- CrFe2P3 (Pnma): r2SCAN unit cell volume (24 atoms) 289.4 Å³